Calculated properties

DFT-r2SCAN predicts that LaMgAu₄In₂ [R3̄m] has a magnitude of the Mg quadrupole coupling constant of 4.65 MHz, a Mg NQR frequency ν_NQR (highest line) of 1.40 MHz, an In-site Vzz of 1.95 ×10²¹ V/m², an asymmetry parameter η of the In EFG tensor of 0.00, a magnitude of the In quadrupole coupling constant of 36.4 MHz and an In NQR frequency ν_NQR (highest line) of 6.07 MHz.